First-principles data

According to DFT (r2SCAN), Cl6 Cr2 Cs1 Rb1 (space group P2_1, No. 4) has a mean atomic volume of 28.1 Å³/atom.